Computed values

trigonal AuPt2Ca6 (P-31m) was studied in LDA (VWN), where its density of states within about 0.2 eV of the Fermi level equals 0.566 states/eV per atom.
monoclinic Zn3AgCa3 (C2/m) was studied in r²SCAN, where its electrons per atom (filled shells, Ag 4d) equals 9.9, its band centre from the Fermi level (filled shells, Ag 4d) equals -5.16 eV, its electrons per atom (filled shells, Zn 3d) equals 10 and its band centre from the Fermi level (filled shells, Zn 3d) equals -7.39 eV.
Within r²SCAN, orthorhombic In3NaS5 (Pbam) is found to have a shear modulus of 28 GPa and a Young's modulus of 71 GPa.
Na3AlS3 (P21/c) was studied in r2SCAN shifted to the HSE06 gap, where its onset of direct absorption at 1 per μm equals 4.40 eV, its calculated onset above band gap equals 0.33 eV, its onset of direct absorption at 10 per μm equals 5.10 eV, its direct absorption at 589 nm equals 0.00 per μm and its efficiency of an ideal solar cell 0.5 μm thick by direct absorption equals 0.0 %.
orthorhombic WTaRbO6 (Ima2) was studied in r²SCAN, where its electron mass (along c) equals 1.4 m_e, its electron mass (along a) equals 2.0 m_e and its electron mass (along b) equals 3.6 m_e.
Within r²SCAN, the (210) surface of antiperovskite SnCa3O (Pm-3m) is found to have a surface energy of 1.09 J/m2.
tetragonal Cu3SrO4 (P4/mmm) was studied in MS1, where its density of states within about 0.2 eV of the Fermi level equals 0.238 states/eV per atom and its largest spin moment on one atom equals 0.634 μB.
RhPtGaAl (P4mm) was studied in r²SCAN, where its reflectance (450 nm) equals 39 %, its reflectance (550 nm) equals 44 %, its reflectance (633 nm) equals 56 % and its reflectance (650 nm) equals 58 %.
Within r²SCAN, orthorhombic AuCuSb2 (Amm2) is found to have an absorption of a small sphere in water (400 to 700 nm) of 18 μm²/μm³ and an absorption of a small sphere in water (700 to 1350 nm) of 4.7 μm²/μm³.
hexagonal Ga2Pt3Sc (P63/mmc) was studied in r²SCAN, where its elastic constant (C11) equals 289 GPa, its elastic constant (C12) equals 157 GPa, its elastic constant (C13) equals 112 GPa, its elastic constant (C33) equals 231 GPa and its elastic constant (C44) equals 60.0 GPa.
cubic Sr4P2Te (Fd-3m) was studied in r2SCAN+rVV10, where its bulk over shear modulus equals 5.61, its longitudinal sound speed equals 3.52 km/s, its transverse sound speed equals 1.34 km/s, its mean sound speed equals 1.52 km/s, its Debye temperature equals 133 K and its minimum lattice thermal conductivity equals 0.30 W/(m K).
Electron transport in monoclinic MgBiO3 (P21/c) was studied in HSE06 with spin–orbit coupling, where its highest power factor over relaxation time (300 K) equals 12 ×10¹⁰ W/(m K² s), its highest power factor over relaxation time (600 K) equals 33 ×10¹⁰ W/(m K² s) and its highest power factor over relaxation time (900 K) equals 51 ×10¹⁰ W/(m K² s).
Within r2SCAN+rVV10, a film of Cu(100) on tetragonal BaTiO3(100) is found to have a shortest distance across of 2.03 Å and an interface dipole of 0.32 eV.
Within r2SCAN+rVV10, triclinic C5H10N3O4P (P-1) is found to have a bulk modulus of 19 GPa.
Within HSE06 with spin-orbit coupling, orthorhombic GaCd2AgS4 (Pmn21) (at the r2SCAN geometry) is found to have a calculated band gap of 2.22 eV. When it is measured, the optical gap is 2.15 eV (orthorhombic, 300 K).
Within r2SCAN shifted to the HSE06 gap, monoclinic Gd2GeO5 (P21/c) is found to have a refractive index at 589 nm (at 28° from c) of 1.93, a refractive index at 589 nm (at 43° from a) of 1.95 and a refractive index at 589 nm (along b) of 1.96. In experiments on it, the refractive index is 1.941.